compound & space group & method & E$_{onset}$ (direct absorption, α = 1/μm) [eV] & computed E$_{onset}$ − E$_{g}$ [eV] & E$_{onset}$ (direct absorption, α = 10/μm) [eV] & linear absorption coefficient (direct transitions, 589 nm) [per μm] & ideal solar cell efficiency for a 0.5 μm thick absorber with direct absorption only [%] \\
\hline
RbKBa2Br6 & R3 & r2SCAN+rVV10 shifted to the HSE06 gap & 5.79 & 0.06 & 6.52 & 0.00 & 0.0 \\